[EAM (force field)] W2Mo5Co (Pmmm): volume of the unit cell (8 atoms) = 123.1 Å³
[PBE+U] Ni₂CaSrO₄ (Pmmm): volume of the unit cell = 104.8 Å³, number of formula units Z = 1, volume per atom = 13.10 Å³
[SevenNet-l3i5 (machine-learned potential)] HgNiAsBr (P3m1) (remark: doubtful: it relaxed to a cell whose proportions differ from the given one's by over 8%): volume of the unit cell (Z = 1) = 93.88 Å³
[PET-OMat-S (machine-learned potential)] AgPtAu2Al4 (P21): volume of the unit cell (16 atoms) = 274.4 Å³
[PET-OMAD-S (machine-learned potential)] ZrHgCu₂Se₂Te₂ (Fmm2): volume of the unit cell (32 atoms) = 846.3 Å³
[PW91] Zr₃Hf₃N₄ (Cm): volume of the unit cell = 287.7 Å³, number of atoms in the cell = 20, volume per atom = 14.38 Å³
[DFT-r2SCAN] PtRuLa₂ (Pm-3m): volume of the unit cell (16 atoms) = 374.1 Å³
[DFT (LDA)] SnAuMg₂ (P4/mmm): volume of the unit cell = 78.21 Å³, number of atoms in the cell = 4